Calculations on HfPtSi (F-43m) with DFT (PBEsol) yield a density of 12.13 g/cm³, an average distance from each atom to its closest neighbor of 2.614 angstrom, a lattice parameter along the a axis of 6.036 angstrom and a mean Pt-site bond distance (CN = 8) of 2.614 angstrom.
With r2SCAN meta-GGA, we obtain for V4C3H2 (R-3m) a density of 5.56 g/cm³, an energy relative to the most stable decomposition products of 42 meV/atom, a cohesive energy per atom of 5.64 eV atom⁻¹ and an electronic DOS g(EF) of 0.42 per eV per atom.
In experiments on KNO3 (Pnma), the density is 2.1 g/cm³ (specific gravity) and the cohesive energy is 1804.1 kJ/mol (enthalpy of atomisation at 298 K). Calculations on KNO3 (R3m) with r2SCAN meta-GGA yield a density of 2.23 g/cm³, an energy relative to the most stable decomposition products of -142 meV/atom and a cohesive energy per atom of 3.89 eV atom⁻¹.
Calculations on ScCuGe2 (P4/nmm) with r2SCAN meta-GGA yield a density of 6.35 g/cm³, an energy relative to the most stable decomposition products of 92 meV/atom, a cohesive energy per atom of 4.36 eV atom⁻¹ and an electronic DOS g(EF) of 0.40 per eV per atom.
With r2SCAN+rVV10, we obtain for Cs2LiRhCl6 (P-3m1) a density of 3.75 g/cm³, an energy relative to the most stable decomposition products of -32 meV/atom and a cohesive energy per atom of 3.51 eV atom⁻¹.
With r2SCAN+rVV10, we obtain for BaSi3 (C2/m) a density of 3.78 g/cm³, an energy relative to the most stable decomposition products of 178 meV/atom and a cohesive energy per atom of 4.34 eV atom⁻¹.
Calculations on Li2CaO2 (Pnma) with r2SCAN meta-GGA yield a density of 2.88 g/cm³, an energy relative to the most stable decomposition products of 123 meV/atom and a cohesive energy per atom of 4.54 eV atom⁻¹.
With r2SCAN meta-GGA, we obtain for epsilon-VO(PO4) (Cc) a density of 3.29 g/cm³, an energy relative to the most stable decomposition products of -71 meV/atom and a cohesive energy per atom of 5.61 eV atom⁻¹.
Calculations on BaCdSiSe4 (Ama2) with r2SCAN+rVV10 yield a density of 4.83 g/cm³, an energy relative to the most stable decomposition products of -7 meV/atom and a cohesive energy per atom of 3.93 eV atom⁻¹.
With r2SCAN meta-GGA, we obtain for RbSbOF4 (P-1) a density of 4.35 g/cm³ and a cohesive energy per atom of 3.93 eV atom⁻¹.
With r2SCAN meta-GGA, we obtain for KNaLaTaO5 (P4/nmm) a density of 5.51 g/cm³ and a cohesive energy per atom of 6.11 eV atom⁻¹.
Calculations on CsKTlAsS3 (P1) with r2SCAN+rVV10 yield a density of 4.32 g/cm³, an energy relative to the most stable decomposition products of 32 meV/atom and a cohesive energy per atom of 3.21 eV atom⁻¹.
Calculations on Cs2Fe5O8 (P3m1) with r2SCAN+rVV10 yield a density of 5.14 g/cm³, an energy relative to the most stable decomposition products of 114 meV/atom and a cohesive energy per atom of 4.90 eV atom⁻¹.
Calculations on CoFeVO5 (P-1) with r2SCAN+U yield a density of 4.53 g/cm³ and an energy relative to the most stable decomposition products of 9 meV/atom.
With r2SCAN meta-GGA, we obtain for LiVOF4 (P-1) a density of 3.05 g/cm³, an energy relative to the most stable decomposition products of 82 meV/atom and a cohesive energy per atom of 4.72 eV atom⁻¹.
Calculations on KMgSn (P4/nmm) with r2SCAN meta-GGA yield a density of 3.02 g/cm³, an energy relative to the most stable decomposition products of 29 meV/atom, a cohesive energy per atom of 2.20 eV atom⁻¹ and an electronic DOS g(EF) of 0.66 per eV per atom.